DFT results

Crystal, Symmetry, Method, Result
PrRh2Sn4, "Pnma, orthorhombic", DFT-r2SCAN, states at Fermi level with spin-orbit coupling 0.30 per eV per atom
Zr4RhPt, "I422, tetragonal", DFT-r2SCAN, states at Fermi level with spin-orbit coupling 1.22 per eV per atom; cohesive energy with spin-orbit coupling 6.17 eV/atom
BiNiTe, P3m1, r2SCAN+rVV10, states at Fermi level with spin-orbit coupling 0.39 per eV per atom
Pd8InSb2, "C2/m, monoclinic", DFT-r2SCAN, states at Fermi level with spin-orbit coupling 0.37 per eV per atom
Ag2Au4Ga3, "Cmce, orthorhombic", DFT-r2SCAN, states at Fermi level with spin-orbit coupling 0.32 per eV per atom
Sc5SiTe4, "I4/m, tetragonal", DFT-r2SCAN, states at Fermi level with spin-orbit coupling 0.44 per eV per atom
Hf5C4N, "Immm, orthorhombic", DFT-r2SCAN, states at Fermi level with spin-orbit coupling 0.14 per eV per atom; cohesive energy with spin-orbit coupling 7.84 eV/atom
PuIr6Si4, "P-6m2, hexagonal", DFT-r2SCAN, states at Fermi level with spin-orbit coupling 0.47 per eV per atom